Simulation summary

- Ca3Bi2 in P-3m1: PBEsol magnetic moment 0.00 μB/formula unit
- orthorhombic sodium beryllate (Na2BeO2) in #72: r²SCAN magnetic moment 0.00 μB per formula unit
- Ti4InAl in C2/m: r²SCAN net moment per formula unit 0.00 μB
- orthorhombic aluminium selenide (Al2Se3) in #36: HSEsol magnetic moment 0.00 μB/formula unit
- MnIrPt6 in I4/mmm: HSE06 magnetic moment 0.00 μB/formula unit
- Zn3Ga3O8 in R-3m: r²SCAN magnetic moment 1.00 μB/formula unit
- LiBH4 in Cmc21: PBE total spin moment 0.00 μB per formula unit
- hexagonal Y2Fe2Br in #187: r²SCAN (remark: the magnetic order is undecided) total magnetic moment 0.00 μB/formula unit
- BeI2 in Ibam: HSE06+D3 total magnetic moment 0.00 μB/formula unit
- Li3Ni2TaO6 in Fddd: r²SCAN+U total spin moment per formula unit 0.00 μB
- tetragonal actinium oxybromide (AcOBr) in #129: r²SCAN+rVV10 total magnetic moment 0.00 μB per formula unit
- trigonal CAS2 (CaAl2Si2O8) in #165: r²SCAN net magnetic moment 0.00 μB/formula unit
- orthorhombic lanthanum orthoferrite (LaFeO3) in #74: PBEsol magnetic moment per formula unit 0.00 μB
- KSr2ClF4 in P4mm: r²SCAN total magnetic moment per formula unit 0.00 μB
- Ni3MnGeO7 in P63: PBE+U total spin moment 0.00 μB/formula unit
- orthorhombic Mn3Co3Ni2 in #71: r²SCAN (remark: another spin order may be lower) magnetic moment 14.25 μB per formula unit
- tetragonal Fe6CoPt in #123: SCAN net moment 19.32 μB per formula unit
- C15 SmRh2: optB88-vdW (remark: 4f moments left out) magnetic moment 0.00 μB per formula unit
- tetragonal UPd6Cu in #123: r²SCAN net moment 0.00 μB per formula unit
- rhombohedral BaIn2Bi2 in #166: r²SCAN+rVV10 magnetic moment per formula unit 0.00 μB
- Pb2RuNbO6 in P4/mbm: PBEsol (remark: another spin order may be lower) total magnetic moment per formula unit 0.86 μB
- Ca3FeRhO6 in R-3c: r²SCAN total spin moment 0.00 μB/formula unit
- 1T-chromium disulfide: rev-vdW-DF2 total magnetic moment 2.06 μB per formula unit
- AlGeSe in R-3m: r²SCAN+rVV10 net moment 0.00 μB/formula unit
- orthorhombic MnCu2Al3 in #65: HISS (remark: doubtful: it relaxed to a cell whose proportions differ from the given one's by over 8%) magnetic moment 0.00 μB/formula unit
- LiMnPt2Sn2 in P-4m2: HSE06 (remark: another spin order may be lower) total magnetic moment per formula unit 4.37 μB
- tetragonal Fe3Rh2 in #139: r²SCAN total magnetic moment 11.42 μB/formula unit
- tetragonal YIr(CN)4 in #87: r²SCAN+rVV10 magnetic moment 0.00 μB per formula unit
- Sr4TiCr2O10 in Imm2: PBE+U (remark: another spin order may be lower) net moment per formula unit 3.99 μB
- cubic CaMnFe4O8 in #216: r²SCAN+U net moment 15.00 μB per formula unit
- orthorhombic CaLa3ON3 in #25: r²SCAN+rVV10 net magnetic moment per formula unit 0.00 μB
- RuCrO4 in Cmmm: HSE06 (remark: doubtful) total magnetic moment 1.18 μB per formula unit